Simulation summary

[r2SCAN meta-GGA] Chevrel phase InMo6Se8: modulus of elasticity in shear = 16 GPa, modulus of elasticity in tension = 42 GPa
[r2SCAN meta-GGA] ordered YPd2Ge0.5Si1.5 (P-4m2): modulus of elasticity in shear = 38.7 GPa, modulus of elasticity in tension = 106 GPa, Poisson's ratio σ = 0.37, mass density = 7.25 g cm⁻³, B = 136 GPa
[r2SCAN meta-GGA] Sr2HgGe (Fm-3m): modulus of elasticity in shear = 28 GPa, modulus of elasticity in tension = 66 GPa
[r2SCAN meta-GGA] dilead trioxide (P2_1/c): modulus of elasticity in shear = 37 GPa, modulus of elasticity in tension = 96 GPa
[r2SCAN+U+rVV10] NH4V3O7 (P-1): modulus of elasticity in shear = 41.4 GPa, modulus of elasticity in tension = 106 GPa, Poisson's ratio σ = 0.28, mass density = 3.24 g cm⁻³, B = 68.5 GPa, universal anisotropy index A^U = 1.4
[r2SCAN+U] KNiBO3 (P213): modulus of elasticity in shear = 25 GPa, modulus of elasticity in tension = 68 GPa
[r2SCAN meta-GGA] Ca2Ru2Al (Immm): modulus of elasticity in shear = 38 GPa, modulus of elasticity in tension = 99 GPa
[r2SCAN+U] MgFe3O4 (P2/m): modulus of elasticity in shear = 65 GPa, modulus of elasticity in tension = 172 GPa